Computed values

DFT-r2SCAN predicts that LaPtCuSi2 [I-4m2, #119] has a colour CIELAB (L*) of 72, a colour CIELAB (a*) of -2, a colour CIELAB (b*) of 0.00 and a colour CIELAB (C*) of 2.
DFT-r2SCAN predicts that Y3IrPtIn3 [P-6] has a colour CIELAB (L*) of 79, a colour CIELAB (a*) of 0.00, a colour CIELAB (b*) of 4 and a colour CIELAB (C*) of 4.
DFT-r2SCAN gives MgNi2RhC [P4/mmm] a colour CIELAB (L*) of 76, a colour CIELAB (a*) of 0.00, a colour CIELAB (b*) of 4 and a colour CIELAB (C*) of 4.
DFT-r2SCAN gives CaCdPb [P-62m, #189] a colour CIELAB (L*) of 82, a colour CIELAB (a*) of 0.00, a colour CIELAB (b*) of 2 and a colour CIELAB (C*) of 2.
DFT-r2SCAN predicts that HfTi2Mo [Immm, #71] has a colour CIELAB (L*) of 79, a colour CIELAB (a*) of -2, a colour CIELAB (b*) of 1 and a colour CIELAB (C*) of 2.
DFT-r2SCAN predicts that LaAgZnAl [F-43m, #216] has a colour CIELAB (L*) of 82, a colour CIELAB (a*) of 3, a colour CIELAB (b*) of 9 and a colour CIELAB (C*) of 10.
DFT-r2SCAN gives BaMgCu [P-62m, #189] a colour CIELAB (L*) of 83, a colour CIELAB (a*) of -1, a colour CIELAB (b*) of 16 and a colour CIELAB (C*) of 16.
DFT-r2SCAN predicts that Zr3Rh2Au3 [P-62m, #189] has a colour CIELAB (L*) of 73, a colour CIELAB (a*) of 10, a colour CIELAB (b*) of -4 and a colour CIELAB (C*) of 11.
DFT-r2SCAN gives Sc3Ru3SiAs2 [P-62m] a colour CIELAB (L*) of 75, a colour CIELAB (a*) of 2, a colour CIELAB (b*) of 1 and a colour CIELAB (C*) of 2.
DFT-r2SCAN predicts that Hf2Pt3 [Cmcm] has a colour CIELAB (L*) of 67, a colour CIELAB (a*) of -3, a colour CIELAB (b*) of -3 and a colour CIELAB (C*) of 4.
DFT-r2SCAN gives Nb4GaC2 [Cmcm, #63] a colour CIELAB (L*) of 77, a colour CIELAB (a*) of 1, a colour CIELAB (b*) of 4 and a colour CIELAB (C*) of 4.
DFT-r2SCAN predicts that CaZn5Al7 [Imm2] has a colour CIELAB (L*) of 92, a colour CIELAB (a*) of 0.00, a colour CIELAB (b*) of 1 and a colour CIELAB (C*) of 1.